First-principles data

## MgSi2Se5 (C2/m)
r²SCAN+rVV10 results
cell volume: 816.3 Å³
number of formula units Z: 4
volume per atom: 25.51 Å³

## Mo5Ti (P-3m1)
PET-OMAD-S (machine-learned potential) results
cell volume (Z = 1): 91.50 Å³

## SnPb2MgSe4 (Cmmm)
GGA-PBEsol results
cell volume (16 atoms): 418.0 Å³

## HfPdH (Cmcm)
r²SCAN results
cell volume (Z = 4): 152.0 Å³
volume per atom: 12.67 Å³

## La2AgAuGa4 (Amm2)
SG4 results
cell volume (16 atoms): 325.7 Å³

## Ru3Ti2Sc (P4/mmm)
r²SCAN results
cell volume (6 atoms): 90.12 Å³
volume per atom: 15.02 Å³

## Sn2Ag8La2O11 (P1)
r²SCAN+rVV10 results
cell volume (46 atoms): 698.7 Å³
volume per atom: 15.19 Å³

## KWO2N (Pbcm)
r²SCAN+rVV10 results
cell volume (20 atoms): 336.4 Å³

## orthorhombic cesium tin bromide (Pnma)
HSE results
cell volume (20 atoms): 770.0 Å³

## TiMoN2 (P63/mmc)
GGA-PBE results
cell volume (8 atoms): 79.40 Å³
volume per atom: 9.925 Å³

## PtCa2Te4O10Cl2 (P-1)
r²SCAN results
cell volume: 327.0 Å³
number of formula units Z: 1

## Cu3Mg2Si (P63/mmc)
MACE-MPA-0 (machine-learned potential) results
cell volume (Z = 2): 174.0 Å³
volume per atom: 14.50 Å³